* orthorhombic SrCuOS [Cmcm, #63]: DFT (PBE) conventional cell volume 312.9 Å³, number of formula units Z 4
* orthorhombic ZnAl2 [Pnma, #62]: r2SCAN meta-GGA conventional cell volume 186.8 Å³, number of formula units Z 4
* LiRhS2 [P-3m1]: WC conventional cell volume (Z = 1) 62.24 Å³
* Sr3MgSe4 [P4/mmm]: r2SCAN+rVV10 conventional cell volume (Z = 1) 225.9 Å³
* Li2UO4 [I4/mmm]: r2SCAN-L conventional cell volume 195.3 Å³, number of formula units Z 2
* tetragonal NiPt8 [I4/mmm, #139]: r2SCAN meta-GGA conventional cell volume 268.6 Å³, number of atoms in the cell 18
* monoclinic CdHg4Se3Te2 [Cm, #8]: HISS conventional cell volume 620.3 Å³, number of formula units Z 2
* In4PAsSb2 [I-4]: DFT-LDA conventional cell volume 474.7 Å³, number of formula units Z 2
* Nd4Mg3Co2 [P2/m]: r2SCAN meta-GGA conventional cell volume 234.1 Å³, number of atoms in the cell 9
* hexagonal Ga3O4 [P63mc, #186]: r2SCAN meta-GGA conventional cell volume (Z = 8) 649.6 Å³
* monoclinic SrYAgS3 [C2/m, #12]: r2SCAN+rVV10 conventional cell volume (24 atoms) 558.7 Å³
* monoclinic NiAgCu2 [P2/m, #10]: DFT-LDA conventional cell volume (4 atoms) 48.14 Å³